Computed values

formula & symmetry & system & functional & remark & result \\
\hline
bismuth vanadate & No. 5 & - & r2SCAN & signs depend on the cell's orientation & piezoelectric constant d34 57.4 pC/N; piezoelectric constant d36 -5.3 pC/N \\
WC on ZnS(001) & - & - & r2SCAN & - & interfacial energy γ 2.47 J/m² \\
HfTiAg2Ge4 & P4mm & - & r2SCAN & - & bandwidth of hyperbolic dispersion 0.00 eV; interband ε2 averaged over 800–2500 nm 42 \\
Nb4 Si5 Ta2 & No. 15 & - & r2SCAN & - & cell parameter a 9.463 Å; length of lattice vector b 16.76 Å; c 5.207 Å \\
Bi1 Ga23 N24 O24 Zn24 & No. 8 & - & r2SCAN & with spin-orbit coupling & energy relative to competing phases 97 meV per atom \\
Ge1 W2 & No. 11 & - & r2SCAN & - & calculated energy gap 0.00 eV \\
TiO(SO4)·H2O & No. 19 & - & r2SCAN & - & average second-order on-site IFC of Ti atoms 406 N/m; average second-order on-site IFC of H atoms 265 N/m; average second-order on-site IFC of S atoms 1216 N/m; average second-order on-site IFC of O atoms 386 N/m \\
Ag2 S1 Se2 Si1 & No. 36 & - & r2SCAN & - & mass density 5.155 g/cm3; ⟨dNN⟩ 2.333 Å; cell parameter a 12.06 Å; length of lattice vector b 7.237 Å; c 6.407 Å; mean distance between the silicon site and the 4 closest atoms 2.230 Å \\
Cr1 Te6 V2 & No. 12 & - & r2SCAN+rVV10 & - & electric field gradient Vzz at V 2.99 ×10²¹ V/m²; quadrupole asymmetry parameter for vanadium 0.97; modulus of the vanadium nuclear quadrupole coupling e²Qq/h 3.76 MHz; highest V NQR frequency 0.723 MHz; electric field gradient Vzz at Cr -1.12 ×10²¹ V/m²; quadrupole asymmetry parameter for chromium 0.68 \\
In3 Pt1 Y2 & No. 25 & - & r2SCAN & - & number of 4d electrons per yttrium atom in filled states 2.0; Y 4d-band center vs. EF (occupied states) -2.43 eV; number of 5d electrons per platinum atom in filled states 9.0; Pt 5d-band center vs. EF (occupied states) -3.31 eV; number of 5s electrons per indium atom in filled states 1.1; In 5s-band center vs. EF (occupied states) -6.34 eV \\
Fe2 Ta1 Ti1 & No. 123 & - & r2SCAN & - & reflection dip wavelength λ_dip 510 nm; reflectance at the dip minimum 51 % \\
GaSnOx glass (Ga:Sn = 59:41) & - & - & r2SCAN+rVV10 & a learned potential made the glass & minimum thermal conductivity at room temperature (Cahill-Pohl model) 1.0 W m⁻¹ K⁻¹; high-T Cahill-Watson-Pohl minimum thermal conductivity 1.2 W m⁻¹ K⁻¹; longitudinal acoustic velocity 5.53 km/s; shear-wave velocity VS 2.85 km/s \\
Ca1 F1 H1 O1 & No. 160 & +1.6% biaxial strain in the (0001) plane & r2SCAN & - & E_strained − E_unstrained 2.786 meV per atom; mean in-plane normal stress in the tension-positive convention 2.004 GPa \\
I10 Os1 Y6 & No. 2 & (11-3) face, terminated by 4 I (out of Y4OsI10) over Y, Y4OsI6 (out of Y4OsI10) and Y, from the bulk band edges & r2SCAN+rVV10 & - & surface ionisation energy 4.28 eV \\
Bi3 C3 Nb2 Zr4 & No. 15 & - & r2SCAN & - & calculated energy gap 0.00 eV \\
barium orthosilicate & No. 11 & - & r2SCAN & - & average vibrational frequency of the barium atoms 101 cm-1; average vibrational frequency of the silicon atoms 583 cm-1; average vibrational frequency of the oxygen atoms 420 cm-1 \\
Ag3 Se1 Te1 & No. 155 & - & HSE06 & - & calculated energy gap 0.00 eV \\
Ag1 Ga2 Sn2 & No. 127 & - & r2SCAN & - & resistivity × MFP, worst axis 12.1 ×10⁻¹⁶ Ω m² \\
Ga2 S5 Zn2 & No. 164 & - & rVV10 & - & mh* (harmonic average over directions) 0.754 m0; modulus of rigidity (Hill average) 23.97 GPa; aggregate Young's modulus Y (VRH) 61.70 GPa; C11 111.5 GPa; C12 44.50 GPa \\
F6 Fe1 K2 Tl1 & No. 14 & - & r2SCAN+U & - & electric field gradient Vzz at K -1.40 ×10²¹ V/m²; quadrupole asymmetry parameter for potassium 0.95; modulus of the potassium nuclear quadrupole coupling e²Qq/h 2.04 MHz; highest K NQR frequency 1.16 MHz; electric field gradient Vzz at Tl -5.50 ×10²¹ V/m²; quadrupole asymmetry parameter for thallium 0.64 \\
Au6 Ca1 Pd1 & No. 139 & - & HSE06 & - & frequency of the lowest Γ-point optical mode (negative values denote imaginary frequencies) 50.07 cm-1 \\
Hf3 O9 Pb2 Sn1 & No. 123 & - & r2SCAN & - & mh* (harmonic average over directions) 0.504 m0 \\
Cd1 Pb1 Se2 & No. 160 & - & AM05 & - & calculated direct gap Eg,dir 1.164 eV \\
Na1 Nb1 S2 & No. 194 & - & r2SCAN shifted to the HSE06 gap & - & refractive index at 589 nm (E ⊥ c) 5.18; refractive index for 589 nm light polarised parallel to the c-axis 3.17 \\
Ba1 Mn1 O6 W1 & No. 149 & - & r2SCAN+U & - & net spin moment 0.33 μB per atom \\
Ba3 Fe2 O9 Rh1 & No. 164 & - & r2SCAN+U & - & ratio of bulk modulus to shear modulus 2.01; longitudinal wave velocity 5.97 km/s; shear-wave speed cs 3.27 km/s; Debye velocity 3.64 km/s; TD 460 K; minimum lattice thermal conductivity 1.3 W m⁻¹ K⁻¹ \\
O3 Sr1 Ta1 & No. 62 & - & HSE06 & - & calculated band gap in the presence of spin-orbit coupling 0.00 eV \\
PtFe0.75Cu2.25 & No. 221 & randomly mixed alloy & r2SCAN & - & average magnitude of the local Pt spin moment (atomic spheres) 0.20 μ_B; average magnitude of the local Fe spin moment (atomic spheres) 3.23 μ_B; average magnitude of the local Cu spin moment (atomic spheres) 0.05 μ_B \\
Zn(0001)/MgO(001) & - & - & r2SCAN+rVV10 with HSE06 band edges & - & ΦBn 3.48 eV \\
BaAgScS3 & Pnma & - & r2SCAN & - & CBM effective mass 0.94 m0 \\
Hf2 Ni2 Sb1 & No. 127 & - & r2SCAN & - & average Hf Bader charge 1.56 e; average Ni Bader charge -1.16 e; average Sb Bader charge -0.79 e \\
Cu1 La3 Se7 Sn1 & No. 173 & vacant Sn site & r2SCAN+rVV10 with HSE06 band edges & further charges may be stable & transition level (0/-2) above Ev 1.10 eV; transition level (0/-2) below Ec 1.08 eV; transition level (-2/-4) above Ev 1.33 eV; transition level (-2/-4) below Ec 0.85 eV \\